Q: What does r²SCAN give for VCu2 [I4/mmm]?
A: The volume is 12.3 Å³/atom.

Q: What does r2SCAN+rVV10 give for ordered La₃SiTe₁.₅S₀.₅ [C2/m]?
A: The elastic constant (C11) is 142 GPa, the elastic constant (C12) is 20.6 GPa, the elastic constant (C13) is 26.5 GPa, the elastic constant (C22) is 107 GPa, the elastic constant (C23) is 59.5 GPa and the elastic constant (C33) is 100 GPa.

Q: What does r²SCAN give for half-Heusler TiCoSb [F-43m] (remark: signs depend on the cell's orientation)?
A: The second-harmonic coefficient (d14) is 23.5 pm/V.

Task: estimate the PBE result for antifluorite Li₂Se [Fm3̄m].
Answer: computed least direct gap 3.38 eV

Q: What does r²SCAN give for Sr₂Ag₂Au₄Al [I4/mmm]?
A: The volume is 22.4 Å³/atom.

Q: What does r²SCAN give for Y2Nb3Si4 [P21/c]?
A: The interband ε2 (3 eV) is 14 and the interband ε2 (5 eV) is 10.

Q: What does r²SCAN give for stannite Cu₂ZnSiTe₄ [I4̄2m]?
A: The lattice thermal conductivity along a at 300 K by the Boltzmann equation in r2SCAN is 9.25 W/(m K), the lattice thermal conductivity along b at 300 K by the Boltzmann equation in r2SCAN is 9.25 W/(m K), the lattice thermal conductivity along c at 300 K by the Boltzmann equation in r2SCAN is 7.32 W/(m K), the free path beyond which half of the heat is carried at 300 K by the Boltzmann equation in r2SCAN is 143.9 nm, the mean lattice thermal conductivity with one isotope of each element at 300 K by the Boltzmann equation in r2SCAN is 8.83 W/(m K) and the share of the heat-carrying phonons' scattering that is by four-phonon collisions in r2SCAN at 300 K is 15.3 %.

Q: What does r²SCAN give for Ni₆Cu₂SnPb₁₁ [Pm]?
A: The computed band gap is 0.00 eV.

Task: estimate the HSE06 result for silicon replacing scandium in amorphous Sc₄₀O₆₀ (remark: this method failed its lab check; a learned potential made the glass).
Answer: standard deviation over sites of the transition level above valence band (+1/-1) 0.16 eV

Q: What does HSE06 give for magnesium replacing copper in anti-ReO3 Cu₃N?
A: The transition level above valence band (+1/0) is 0.85 eV and the transition level below conduction band (+1/0) is 0.02 eV.

Task: estimate the r2SCAN+U result for monoclinic FePO4 [P21/c].
Answer: vibrational free energy (50 K) 91 meV/atom, vibrational free energy (100 K) 89 meV/atom, vibrational free energy (200 K) 81 meV/atom, vibrational free energy (298 K) 67 meV/atom, vibrational free energy (600 K) -7 meV/atom and vibrational free energy (1000 K) -157 meV/atom

Q: What does r²SCAN give for Ti5RhGa2 [I4/mmm]?
A: The magnetic moment is 0.00 μB/atom.

Q: What does r2SCAN shifted to the HSE06 gap + spin-orbit coupling give for CsSrI3 [Cmcm]?
A: The refractive index at long wavelengths is 1.83, the electronic permittivity is 3.37, the refractive index at 589 nm is 1.88, the birefringence at long wavelengths is 0.008, the birefringence at 589 nm is 0.009 and the Abbe number is 26.

Q: What does r2SCAN with HSE06 band edges give for S vacancy in CaAgScS3 [P21/m] (site 2e at 0.69 0.25 0.96) (remark: further charges may be stable; From another starting structure this defect rearranged the whole cell, so a lower form exists, its energies are upper limits, and its levels may be wrong)?
A: The zero phonon line (electron capture at charge +2) is 1.24 eV, the relaxation energy (electron capture at charge +2) is 0.99 eV, the mean phonon energy (electron capture at charge +2) is 13 meV, the lower bound on the Huang Rhys factor (electron capture at charge +2) is 78.4 and the classical barrier to nonradiative capture (electron capture at charge +2) is 0.02 eV.

Q: What does HSE06 give for CsAuC₂ [P4/mmm]?
A: The computed band gap is 2.78 eV.

Task: estimate the r2SCAN with HSE06 band edges result for B vacancy in CaB4S7 [Pmn21] (site 4b at 0.25 0.17 0.39) (remark: further charges may be stable).
Answer: transition level above valence band (+3/+2) 0.22 eV, transition level below conduction band (+3/+2) 3.56 eV, transition level above valence band (+2/+1) 0.69 eV, transition level below conduction band (+2/+1) 3.08 eV, transition level above valence band (+1/-1) 1.05 eV and transition level below conduction band (+1/-1) 2.72 eV

Task: estimate the HSE06 result for an oxygen monovacancy in orthorhombic LaScO₃ (on the 4c site with fractional coordinates (0.47, 0.25, 0.6)) (remark: further charges may be stable).
Answer: transition level above valence band (+2/+1) 3.22 eV, transition level below conduction band (+2/+1) 2.63 eV, transition level above valence band (+1/0) 4.18 eV and transition level below conduction band (+1/0) 1.67 eV

Q: What does r²SCAN give for Sr₂PdAgAl₄ [Amm2]?
A: The wavelength (dip in reflectance) is 550 nm and the reflectance (dip in reflectance) is 43 %.

Task: estimate the r2SCAN with HSE06 band edges result for Au2Bi on AlGaN2(10-10) (remark: this method failed its lab check).
Answer: electron barrier 1.95 eV and hole barrier 2.23 eV

Q: What does r2SCAN+rVV10 give for CsRb₂HfBr₈ [P2/m]?
A: The wavelength (dip in reflectance) is 590 nm and the reflectance (dip in reflectance) is 7 %.

Task: estimate the r²SCAN result for LaMgAuAl₂ [Imm2].
Answer: resistivity times mean free path along worst axis 17.3 ×10⁻¹⁶ Ω m²

Task: estimate the PBEsol result for the (010) facet of AgMnBr₃ [C2/m] (12.2 Å thick film).
Answer: surface ionization energy 6.02 eV

Task: estimate the HSE06 result for silver in an interstitial position in amorphous Hf₁₂.₅Al₂₅O₆₂.₅ (remark: this method failed its lab check; a learned potential made the glass).
Answer: standard deviation over sites of the transition level above valence band (+2/+1) 0.37 eV, standard deviation over sites of the transition level above valence band (+1/0) 0.21 eV, standard deviation over sites of the transition level above valence band (0/-1) 0.24 eV and standard deviation over sites of the transition level above valence band (+1/-1) 0.21 eV

Task: estimate the r²SCAN result for MgAg₂In [P4/mmm].
Answer: nearest neighbours (Mg–Ag) 2.86 Å and nearest neighbours (Ag–In) 2.98 Å